## Zr2CoGa8 (P4/mmm)
G0W0 from r2SCAN results
lifetime of electrons at 2 eV by G0W0: 11.3 fs
inelastic mean free path of electrons at 2 eV by G0W0: 4.6 nm
inelastic mean free path of electrons at 5 eV by G0W0: 1.2 nm
lifetime of holes at 2 eV by G0W0: 8.9 fs
inelastic mean free path of holes at 2 eV by G0W0: 2.9 nm

## B33 ZrNi (Cmcm), start: r²SCAN
G0W0 from r2SCAN results
lifetime of electrons at 2 eV by G0W0: 4.9 fs
inelastic mean free path of electrons at 2 eV by G0W0: 1.9 nm
lifetime of holes at 2 eV by G0W0: 8.2 fs
inelastic mean free path of holes at 2 eV by G0W0: 1.2 nm
inelastic mean free path of electrons at 5 eV by G0W0: 0.6 nm

## MgV4W5 (P4/mmm)
G0W0 from r2SCAN results
lifetime of electrons at 2 eV by G0W0: 8.5 fs
inelastic mean free path of electrons at 2 eV by G0W0: 2.5 nm
inelastic mean free path of electrons at 5 eV by G0W0: 0.6 nm
lifetime of holes at 2 eV by G0W0: 4.1 fs
inelastic mean free path of holes at 2 eV by G0W0: 0.94 nm

## orthorhombic Au3Al (Pmmn, No. 59)
G0W0 from r2SCAN results
lifetime of electrons at 2 eV by G0W0: 20.2 fs
inelastic mean free path of electrons at 2 eV by G0W0: 18.8 nm
inelastic mean free path of electrons at 5 eV by G0W0: 3.8 nm
lifetime of holes at 2 eV by G0W0: 16.5 fs
inelastic mean free path of holes at 2 eV by G0W0: 13.7 nm

## trigonal CuAg2Zn3 (P-3m1, No. 164)
G0W0 from r2SCAN results
lifetime of electrons at 2 eV by G0W0: 21.6 fs
inelastic mean free path of electrons at 2 eV by G0W0: 24.6 nm
inelastic mean free path of electrons at 5 eV by G0W0: 5.4 nm
lifetime of holes at 2 eV by G0W0: 13.1 fs
inelastic mean free path of holes at 2 eV by G0W0: 9.4 nm

## Ni3Sb2Te2 (Cm)
G0W0 from r2SCAN results
lifetime of electrons at 2 eV by G0W0: 6.5 fs
inelastic mean free path of electrons at 2 eV by G0W0: 4.7 nm
inelastic mean free path of electrons at 5 eV by G0W0: 2.4 nm
lifetime of holes at 2 eV by G0W0: 5.4 fs
inelastic mean free path of holes at 2 eV by G0W0: 0.56 nm

## Ni3In2S2 shandite
G0W0 from r2SCAN results
lifetime of electrons at 2 eV by G0W0: 5.2 fs
inelastic mean free path of electrons at 2 eV by G0W0: 2.9 nm
inelastic mean free path of electrons at 5 eV by G0W0: 1.17 nm
lifetime of holes at 2 eV by G0W0: 3.4 fs
inelastic mean free path of holes at 2 eV by G0W0: 0.3 nm

## orthorhombic ZrGe (Pnma, No. 62)
G0W0 from r2SCAN results
lifetime of electrons at 2 eV by G0W0: 10.8 fs
inelastic mean free path of electrons at 2 eV by G0W0: 4.9 nm
inelastic mean free path of electrons at 5 eV by G0W0: 0.7 nm
lifetime of holes at 2 eV by G0W0: 11.0 fs
inelastic mean free path of holes at 2 eV by G0W0: 3.4 nm

## monoclinic Pd5Te (C2/m, No. 12), start: r²SCAN
G0W0 from r2SCAN results
lifetime of electrons at 2 eV by G0W0: 7.7 fs
inelastic mean free path of electrons at 2 eV by G0W0: 5.4 nm
lifetime of holes at 2 eV by G0W0: 2.4 fs
inelastic mean free path of holes at 2 eV by G0W0: 0.4 nm
inelastic mean free path of electrons at 5 eV by G0W0: 1.5 nm

## monoclinic TiPdAu3 (Cm, No. 8), start: r²SCAN
G0W0 from r2SCAN results
lifetime of electrons at 2 eV by G0W0: 3.7 fs
inelastic mean free path of electrons at 2 eV by G0W0: 1.8 nm
lifetime of holes at 2 eV by G0W0: 10.8 fs
inelastic mean free path of holes at 2 eV by G0W0: 2.0 nm
inelastic mean free path of electrons at 5 eV by G0W0: 1.0 nm

## A15 Nb3Ga (Pm-3n, No. 223)
G0W0 from r2SCAN results
lifetime of electrons at 2 eV by G0W0: 6.3 fs
inelastic mean free path of electrons at 2 eV by G0W0: 4.0 nm
inelastic mean free path of electrons at 5 eV by G0W0: 0.6 nm
lifetime of holes at 2 eV by G0W0: 3.9 fs
inelastic mean free path of holes at 2 eV by G0W0: 1.0 nm

## monoclinic Y3Te2Se2 (C2/m, No. 12), start: r²SCAN
G0W0 from r2SCAN results
lifetime of electrons at 2 eV by G0W0: 2.8 fs
inelastic mean free path of electrons at 2 eV by G0W0: 0.9 nm
inelastic mean free path of electrons at 5 eV by G0W0: 0.7 nm